Computed values

crystal & space group & theory & remark & result \\
\hline
TiWSi2C4 & P3m1 & GGA-PBEsol & - & cell volume (Z = 1) 91.99 Å³ \\
cadmium cyanamide & I-4m2 & TM & - & cell volume 134.1 Å³; number of formula units Z 2 \\
NaGdSe2 & R-3m & mBEEF & - & cell volume (hexagonal axes, Z = 3) 313.2 Å³ \\
NaLi2N3C3O3 & Cm & MACE-MPA-0+D3(BJ) (machine-learned potential) & - & cell volume (Z = 2) 299.6 Å³; volume per atom 12.48 Å³ \\
SrIn2Ag3 & P6/mmm & MACE-MPA-0 (machine-learned potential) & - & cell volume 145.4 Å³; number of formula units Z 1 \\
Pd6BiSe2 & I4mm & r²SCAN & - & cell volume (18 atoms) 333.2 Å³ \\
beryllium oxide & F-43m & r2SCAN0 & - & cell volume 53.93 Å³; number of atoms in the cell 8; volume per atom 6.741 Å³ \\
RhTeCl & C2/m & rev-vdW-DF2 & - & cell volume 276.3 Å³; number of formula units Z 4 \\
Tl2PtCl4Br2 & I4/mmm & HSE06 & - & cell volume (18 atoms) 527.7 Å³ \\
Ag2TiSTe2 & Cmc2_1 & HSE06 & doubtful: a reported test of magnetic order or of stability may not show what is said of it & cell volume 579.7 Å³; number of atoms in the cell 24 \\
ErAuIn & P-62m & r²SCAN & - & cell volume (9 atoms) 199.5 Å³; volume per atom 22.17 Å³ \\
LiIO3 & P63 & revPBE & - & cell volume (Z = 2) 155.5 Å³ \\
TbVB4 & Pbam & GGA-PBE & - & cell volume (Z = 4) 242.4 Å³ \\
Te2Ta2O9 & Fdd2 & GGA-PBEsol & - & cell volume 1439 Å³; number of atoms in the cell 104 \\
Zr2NbAu & P4/mmm & r²SCAN & - & cell volume 79.88 Å³; number of formula units Z 1 \\
rock-salt LiCl & Fm-3m & r²SCAN & - & cell volume (8 atoms) 134.0 Å³; volume per atom 16.75 Å³ \\